[DFT-HSE06] α-BeO, F replacing O adjacent to a vacancy on the O sublattice (remark: F_O–v_O(-2) has rearranged away from the named sites): magnetic moment (q = -2) = 1 μ_B
[DFT-HSE06] cubic BAs (space group F-43m), B vacancy (remark: another spin is within 0.1 eV): magnetic moment (q = -1) = 2 μ_B
[DFT-HSE06] beta-Si3N4, H in an interstitial position adjacent to H in an interstitial position: magnetic moment (q = +2) = 0 μ_B, magnetic moment (q = 0) = 0 μ_B, magnetic moment (q = -2) = 0 μ_B
[DFT-HSE06] ZnSe, Cl replacing Se adjacent to a vacancy on the Se sublattice (remark: the host may rearrange around Cl_Se–v_Se(+1)): magnetic moment (q = +1) = 0 μ_B
[DFT-HSE06] 4H-SiC, Al replacing Si adjacent to antisite Si on the C sublattice: magnetic moment (q = +1) = 0 μ_B, magnetic moment (q = 0) = 1 μ_B, magnetic moment (q = -1) = 0 μ_B
[DFT-HSE06] α-Al2O3 (space group R-3c), Y replacing Al adjacent to an O interstitial (remark: Y_Al–O_i(-2) is lower with its parts further apart): magnetic moment (q = -2) = 0 μ_B
[DFT-HSE06] diamond-cubic Ge (space group Fd-3m), vacancy of Ge next to interstitial F (remark: another spin is within 0.1 eV): magnetic moment (q = -1) = 2 μ_B
[DFT-HSE06] HfZrO4 (space group Pc), Al replacing Hf adjacent to La replacing Zr, ordered alloy (remark: the host may rearrange around Al_Hf–La_Zr(+1); a lower state of Al_Hf–La_Zr(+1) may be missing; Al_Hf–La_Zr can rearrange into a lower defect): magnetic moment (q = +1) = 1 μ_B
[DFT-HSE06] InGaZnO4 (space group P2/m), vacancy of Ga next to a vacancy of O, an ordered alloy (remark: the host may rearrange around v_Ga–v_O(+2); a lower state of v_Ga–v_O(+2) may be missing): magnetic moment (q = +2) = 1 μ_B
[DFT-HSE06] bixbyite In2O3 (space group Ia-3), interstitial F next to interstitial F (remark: F_i–F_i(0) can rearrange into a lower defect; F_i–F_i can rearrange into a lower defect): magnetic moment (q = 0) = 2 μ_B
[DFT-HSE06] wurtzite GaN (space group P63mc), In on Ga's site next to interstitial F (remark: In_Ga–F_i can rearrange into a lower defect): magnetic moment (q = -1) = 0 μ_B
[DFT-HSE06] ZnO, Ag replacing Zn adjacent to a vacancy on the O sublattice: magnetic moment (q = +2) = 1 μ_B, magnetic moment (q = +1) = 0 μ_B, magnetic moment (q = -1) = 0 μ_B